First-principles data

r2SCAN meta-GGA run on CaHfPt2 [P4/mmm] finished: principal EFG component Vzz at the Ca site = -2.44 ×10²¹ V/m², EFG asymmetry parameter η at the Ca site = 0.00, magnitude of the Ca quadrupole coupling constant = 2.41 MHz, highest Ca NQR frequency = 0.516 MHz, EFG asymmetry parameter η at the Hf site = 0.00
r2SCAN+rVV10 run on Bi₄InSr₂ [#115] finished: principal EFG component Vzz at the Sr site = -2.55 ×10²¹ V/m², EFG asymmetry parameter η at the Sr site = 0.23, magnitude of the Sr quadrupole coupling constant = 18.8 MHz, highest Sr NQR frequency = 3.13 MHz, principal EFG component Vzz at the In site = -1.44 ×10²¹ V/m², EFG asymmetry parameter η at the In site = 0.00